Simulation summary

With HSE12, we obtain for CdZn2SeS2 (space group Cc) a cell volume of 542.8 Å³ and a number of atoms in the cell of 24.

With PET-OMAD-S (machine-learned potential), we obtain for wolframite-type magnesium molybdate (space group P2/c, no. 13) a volume of the conventional unit cell (12 atoms) of 130.6 Å³ and a volume per atom of 10.89 Å³.

Calculations on KF (space group Fm-3m) with rev-vdW-DF2 yield a conventional cell volume of 151.8 Å³ and a number of formula units Z of 4.

With DFT-r2SCAN, we obtain for Zr2TiC2 (space group P4/mbm, no. 127) a volume of the unit cell of 130.9 Å³ and a number of formula units Z of 2.

With DFT-r2SCAN, we obtain for K3Rh(C2O4)2Cl2·4H2O (space group C2/m, no. 12) a unit cell volume (Z = 2) of 760.8 Å³ and a volume per atom of 12.68 Å³.

Calculations on Pb2CuMoO6 (space group C2/c, no. 15) with DFT-r2SCAN yield a volume of the conventional unit cell of 700.8 Å³ and a number of formula units Z of 4.

With DFT-HSE06, we obtain for delta′-niobium(III) nitride a unit cell volume (Z = 2) of 41.80 Å³.

Calculations on KLiCdO2 (space group P3m1, no. 156) with DFT-r2SCAN yield a unit-cell volume (5 atoms) of 72.99 Å³ and a volume per atom of 14.60 Å³.

Calculations on La3As5O12 (space group I-43m, no. 217) with DFT-r2SCAN yield a cell volume V of 1308 Å³ and a number of formula units Z of 4.

Calculations on xenon (space group P6_3/mmc, no. 194) with DFT (LDA) yield a volume of the unit cell of 98.57 Å³, a number of atoms in the cell of 2 and a volume per atom of 49.28 Å³.

Calculations on Zn2AlNS2 (space group Cmc2_1, no. 36) with DFT-PBEsol yield a unit cell volume of 382.9 Å³ and a number of formula units Z of 4.

With DFT-r2SCAN, we obtain for Lu3NbO7 (space group P-1) a volume of the conventional unit cell of 279.0 Å³, a number of formula units Z of 2 and a volume per atom of 12.68 Å³.